First-principles data

Compound	Space group	Functional	Result
KEuPSe4	P2_1/m	r²SCAN+rVV10	energy above the hull (EAH) 13 meV per atom; cohesive energy (E_coh) 3.68 eV/atom; mass per unit volume 4.49 g/cm³
LiZn4As3	R-3m	DFT (r2SCAN)	energy above the hull (EAH) 29 meV per atom; cohesive energy (E_coh) 2.35 eV/atom; mass per unit volume 5.38 g/cm³
SrSbO2I	Cmcm	DFT (r2SCAN)	energy above the hull (EAH) 0.0 meV per atom; cohesive energy (E_coh) 4.31 eV/atom; mass per unit volume 5.47 g/cm³; formation enthalpy with spin-orbit coupling -2.045 eV/atom
TlCuUTe3	Cmcm	r²SCAN+rVV10	energy above the hull (EAH) 0.0 meV per atom; cohesive energy (E_coh) 3.99 eV/atom; mass per unit volume 8.01 g/cm³; formation enthalpy with spin-orbit coupling -0.629 eV/atom